Simulation summary

HfTaS3Se in P3m1 was studied in PBE+D3(BJ), where its cell volume V (Z = 1) equals 123.7 Å³.
Within r2SCAN meta-GGA, LiGdPb6 in Fm-3m is found to have a volume of the conventional unit cell of 912.0 Å³ and a number of atoms in the cell of 32.
alpha-cesium fluorosulfite in Pnma was studied in PET-OMat-S (machine-learned potential), where its volume of the unit cell equals 481.6 Å³, its number of formula units Z equals 4 and its volume per atom equals 24.08 Å³.
SrSnO3 (strontium stannate) in R-3c was studied in MACE-MPA-0+D3(BJ) (machine-learned potential), where its cell volume V (hexagonal axes, Z = 6) equals 404.4 Å³.
Hg5ZnSe2Te4 in P3m1 was studied in vdW-DF3-opt2, where its unit cell volume (Z = 1) equals 391.1 Å³.
HoYCr2O8 in F222 was studied in r2SCAN+U, where its conventional cell volume (48 atoms) equals 626.9 Å³.
Within r2SCAN meta-GGA, MgNbCuNi in F-43m is found to have a cell volume V of 228.3 Å³, a number of atoms in the cell of 16 and a volume per atom of 14.27 Å³.
YMgI5 in I4/m was studied in r2SCAN+rVV10, where its unit-cell volume equals 2239 Å³, its number of formula units Z equals 8 and its volume per atom equals 39.98 Å³.
RbZn2SbAs in P4/mmm was studied in r2SCAN+rVV10, where its unit cell volume equals 258.1 Å³ and its number of atoms in the cell equals 10.
BiS2 in C2/m was studied in r2SCAN+rVV10, where its volume of the conventional unit cell equals 576.2 Å³ and its number of formula units Z equals 8.
Sr3Rh2Zn2 in Pbcm was studied in r2SCAN meta-GGA, where its unit cell volume equals 692.7 Å³ and its number of atoms in the cell equals 28.
NaHF2 (sodium bifluoride) in R-3m was studied in DFT (PBEsol), where its unit cell volume (hexagonal axes) equals 143.9 Å³ and its number of formula units Z equals 3.
Within r2SCAN meta-GGA, Cr2NiBe2 in I4/mmm is found to have a unit cell volume (10 atoms) of 107.7 Å³.
Within BLYP, B27 titanium monosilicide is found to have a unit cell volume of 125.6 Å³, a number of formula units Z of 4 and a volume per atom of 15.70 Å³.
Cu3InGa2S3Se3 in P31m was studied in DFT (PBEsol), where its volume of the conventional unit cell (12 atoms) equals 251.7 Å³.
MgMnO4 in Cmcm was studied in r2SCAN meta-GGA, where its volume of the conventional unit cell equals 285.6 Å³, its number of atoms in the cell equals 24 and its volume per atom equals 11.90 Å³.